Calculated properties

Au1 Ca1 Pt1 Sr1 [C2, no. 5]; PBEsol; unit cell volume 200.6 Å³; number of formula units Z 2
perovskite-type LaRh3B; r2SCAN; unit cell volume 77.42 Å³; number of atoms in the cell 5
Bi2 F2 O1 Sr2 Ti2 [I4/mmm, no. 139]; r2SCAN; unit cell volume 367.4 Å³; number of atoms in the cell 18
Cu2 Hf1 Pt1 [P4/mmm, no. 123]; PBEsol; unit cell volume 59.11 Å³; number of formula units Z 1
Li2 Nb1 O6 Ta1 [R3, no. 146]; PBEsol; unit cell volume (hexagonal axes) 315.3 Å³; number of formula units Z 3; volume per atom 10.51 Å³
B2 Co4 Fe13 Nd2 [C2/m, no. 12]; PBE; unit cell volume (Z = 2) 544.3 Å³; volume per atom 12.96 Å³
ordered HgSi0.25Ge0.75 [R3m, no. 160]; PBEsol; unit cell volume (hexagonal axes, 24 atoms) 612.8 Å³; volume per atom 25.53 Å³
orthorhombic calcium titanate; rigid-ion Morse (force field); unit cell volume 224.7 Å³; number of formula units Z 4; volume per atom 11.24 Å³
Ge1 La2 Lu2 O1 Si1 [Cmmm, no. 65]; SevenNet-l3i5 (machine-learned potential); unit cell volume (Z = 4) 649.9 Å³
F5 Lu3 S1 Se1 [R3m, no. 160]; r2SCAN; unit cell volume (hexagonal axes, 30 atoms) 429.9 Å³; volume per atom 14.33 Å³
Mn1 O4 V1 [P21/m, no. 11]; PBE; unit cell volume (12 atoms) 148.1 Å³; volume per atom 12.34 Å³
Mn2 O6 Te1 [P42/mnm, no. 136]; PBE; unit cell volume (18 atoms) 195.8 Å³
Al1 Ga1 P2 [P3m1, no. 156]; r2SCAN; unit cell volume 81.51 Å³; number of formula units Z 1; volume per atom 20.38 Å³
Hf1 P2 Y1 [R-3m, no. 166]; PBEsol; unit cell volume (hexagonal axes) 232.8 Å³; number of atoms in the cell 12
wurtzite aluminum nitride [P63mc, no. 186]; PBEsol; unit cell volume 41.81 Å³; number of formula units Z 2
TiSb4 [Cmmm]; PBEsol; unit cell volume (Z = 2) 258.8 Å³